{"compound": "inverse spinel NiFe2O4", "space_group": "Imma", "method": "PBEsol+DMFT at 600 K, paramagnetic", "largest instantaneous local magnetic moment along one axis from DMFT [μB]": 4.76, "max. long-lived local moment mz (DMFT, PM phase) [μB]": 4.73, "calculated energy gap of the paramagnetic state from dynamical mean-field theory [eV]": 4.39}
{"compound": "RbFeC2O6", "space_group": "R-3, #148", "method": "PBEsol+DMFT at 600 K, paramagnetic", "largest instantaneous local magnetic moment along one axis from DMFT [μB]": 4.75, "max. long-lived local moment mz (DMFT, PM phase) [μB]": 4.70, "calculated energy gap of the paramagnetic state from dynamical mean-field theory [eV]": 4.4}